Calculated properties

Crystal	Symmetry	Method	Remark	Result
rock-salt cesium hydride	Fm-3m	r2SCAN meta-GGA	-	total spin moment per formula unit 0.00 μB
Pb4Bi2Te	R-3m	r²SCAN+rVV10	-	total spin moment 0.00 μB per formula unit
VCr2Ge	P42/mmc	r2SCAN meta-GGA	-	magnetic moment per formula unit 0.00 μB
MgCuZn3	R-3m	r2SCAN meta-GGA	-	net moment per formula unit 0.00 μB
AgPb2O4	R-3m	r2SCAN meta-GGA	-	total spin moment 0.00 μB per formula unit
HfTiV2O8	Pm	PBEsol0	another spin order may be lower	magnetic moment 2.00 μB/formula unit
PrZr6Sb7O24	P1	r2SCAN meta-GGA	4f moments left out	magnetic moment 0.00 μB per formula unit
BaSrTaMoO6	P4/nmm	r2SCAN meta-GGA	-	magnetic moment 0.00 μB per formula unit